Calculations on NpOI in P4/nmm with DFT-HSE06 yield a calculated Eg of 2.82 eV.

Calculations on monoclinic Zn2CoTeO6 in C2/c with r²SCAN+U yield an rms vibrational amplitude of Zn in the a direction at 298 K of 0.081 angstrom, a root mean square displacement (RMSD) of Zn along the crystallographic b axis at 298 K of 0.081 angstrom, an rms thermal displacement of Zn atoms parallel to c at 298 K of 0.079 angstrom, an rms vibrational amplitude of Co in the a direction at 298 K of 0.095 angstrom, a root mean square displacement (RMSD) of Co along the crystallographic b axis at 298 K of 0.067 angstrom and an rms thermal displacement of Co atoms parallel to c at 298 K of 0.064 angstrom.

Calculations on orthorhombic Cd2HgZnSTe3 in Amm2 with PET-OMat-S (machine-learned potential) yield a volume per atom of 32.1 Å³/atom.

With r²SCAN+U, we obtain for the (001) surface plane of monoclinic FeAlO(PO4) in P2_1/c (top layer O, then a half-occupied layer of O and FeO2) a surface energy per unit area of 0.94 J/m2.

With DFT-r2SCAN, we obtain for HfRhIrIn in I-4m2 a DOS at EF with SOC of 0.24 per eV per atom.

When unstrained Sc2Se3 (Fddd) is measured, the band gap is 2.13 eV. With DFT-HSE06, we obtain for orthorhombic Sc2Se3 (scandium(III) selenide) in Fddd (uniaxially strained by +3% along [001]) a calculated Eg of 1.42 eV.

Calculations on the point defect Sm_Hg in tetragonal magnesium mercury zinc sulfide Mg2HgZnS4 in I-42m with DFT-HSE06 (remark: 4f levels left out) yield a donor level (+1/0) above Ev of 2.75 eV and a donor level (+1/0) below Ec of 0.04 eV.

With AM05, we obtain for cinnabar-type mercury telluride (ε_biax = +1% in the (11-20) plane) a ΔE vs. the undeformed cell of 1.272 meV atom⁻¹ and an average of the two in-plane principal stresses (tension taken as positive) of 0.754 GPa.

Calculations on monoclinic copper mercury manganese oxide CuHgMn2O6 in C2/m with r²SCAN+U yield a conduction-band effective mass of 1.60 mₑ.

Calculations on the point defect Y_i in cubic yttrium copper antimonide Y3Cu3Sb4 in I-43d with r²SCAN with HSE06 band edges yield an unpaired electron number in the q = +3 state of 2.

With DFT-r2SCAN, we obtain for LiMnPd2 in Fm-3m a compression modulus of 112 GPa.

With r²SCAN+U, we obtain for orthorhombic MnAlGeO5 in Pnnm a modulus of rigidity (G) of 65 GPa and a Young's modulus E of 167 GPa.

Calculations on tetragonal CaPt4Au8 intermetallic in I4/mmm with DFT-r2SCAN yield a ΔHf of -0.22 eV atom⁻¹.

Calculations on monoclinic cesium copper fluoride CsCu6F18 in P2/m with r²SCAN+U yield a maximum magnetic moment on an individual atom of 1.18 μB, a net magnetization of 0.00 T and an energetic preference for ferromagnetism over the lowest-lying alternative ordering of -132 meV per magnetic atom.

Calculations on BaCa2MgNi in P4/mmm with DFT-r2SCAN yield a magnetization M of 0.15 μB/atom.

Calculations on Ag4Te3Se2 in C2/m with r²SCAN+rVV10 yield a CIELAB lightness L* of 67, an a* of -1, a b* of 4 and a chroma (C*ab) of 4.

With DFT-r2SCAN, we obtain for Pb5Zr3Ti2O15 in Cm a magnetization M of 0.00 μB/atom.

Calculations on monoclinic Hf5O2N5 in C2/m with DFT-r2SCAN yield a compression modulus of 255 GPa.

In experiments on Ga2Se3 (β, Cc), the band gap is 2.04 eV (77 K, indirect, electroabsorption). With evGW0@r²SCAN, we obtain for tetragonal Ga2Se3 (gallium(III) selenide) in I4_1md a calculated Eg of 3.34 eV.

With DFT-PBEsol, we obtain for orthorhombic Li2SOH2 in Pmn2_1 a calculated Eg of 3.13 eV.

With r²SCAN+rVV10, we obtain for triclinic cesium indium bromide CsInBr3 in P-1 an E(VB) − E(VB−1) of 0.36 eV.

Calculations on orthorhombic RbH2I in Pmmn with DFT-PBEsol (remark: doubtful: two programs disagree under PBEsol) yield a minimum optical phonon frequency ω_min at the Γ point (imaginary modes negative) of -98.20 cm^-1.

Calculations on monoclinic hafnium zirconium nickel arsenide HfZr2Ni4As4 in Pm with DFT-r2SCAN yield an elastic constant C44 of 79.2 GPa, an elastic constant C55 of 56.5 GPa, an elastic constant C66 of 76.8 GPa, an elastic constant C15 of -2.4 GPa, an elastic constant C25 of -4.7 GPa and an elastic constant C35 of -11.6 GPa.

Calculations on monoclinic Rb3NpO4(OH)2·H2O in P2_1/c with DFT-r2SCAN yield a density of states effective mass for electrons of 44 mₑ, an effective DOS Nc (T = 300 K) of 7.2e+21 cm^-3, an energy distance from the lowest conduction band to the next of 0.00 eV, a hole eff. mass of 16 mₑ, a hole density-of-states effective mass of 12 mₑ and a VB effective density of states at 300 K of 1.1e+21 cm^-3.

With DFT-r2SCAN, we obtain for tetragonal ScTaRu intermetallic in I4/mmm an unscreened free-carrier plasma energy ħω_p of 2.90 eV, a lowest of the three principal unscreened plasma energies of 1.53 eV, a lowest volume plasmon energy Ep of 11.39 eV, a solar energy absorption of an opaque layer of 46 %, a daylight transmittance of a 10 nm film of 19 % and an energy width ΔE of the hyperbolic window of 0.00 eV.

Calculations on hexagonal La5CuBi3 intermetallic in P6_3/mcm with r²SCAN+rVV10 yield a total spin magnetic moment with spin-orbit coupling of 2.49 μB per formula unit.

Calculations on EuReH9 in Cmcm with DFT-r2SCAN yield a Eu-site μ_spin magnitude (incl. SOC) of 6.73 μB and a total spin magnetic moment with spin-orbit coupling of 6.98 μB per formula unit.

Calculations on SbO2F in Pnna with DFT-r2SCAN yield a volume per atom of 14.1 Å³/atom.

Calculations on tetragonal Hf4Au2AlIn intermetallic in P4/nmm (superlattice with a 2 + 2 repeat) with DFT-PBEsol yield a ΔHf of -0.40 eV atom⁻¹.

Calculations on rhombohedral thallium samarium telluride TlSmTe2 in R-3m with r²SCAN+rVV10 (remark: 4f levels left out) yield a pressure derivative of the band gap of -156 meV/GPa, a calculated band gap volume deformation potential of 5.47 eV, a calculated V(∂Eg^dir/∂V) of 3.67 eV and a hydrostatic bulk modulus of 35.1 GPa.

With DFT-HSE06, we obtain for rhombohedral Cd4MgSeTe4 in R3m a calculated minimum direct energy gap of 1.393 eV.

Calculations on monoclinic sodium protactinium tantalum nitride Na2PaTaN4 in P2/m with DFT-r2SCAN yield a calculated minimum vertical gap between the valence and conduction bands of 1.81 eV and a calculated energy gap including spin-orbit interaction of 0.88 eV.